Simulation summary

KCe2Br7 (Cmmm) was studied in r²SCAN+U, where its formation enthalpy equals -2.14 eV/atom.
PdCoSn6 (R-3) was studied in optPBE-vdW (remark: doubtful: it includes the strain energy of another functional's geometry), where its formation enthalpy equals -0.03 eV/atom.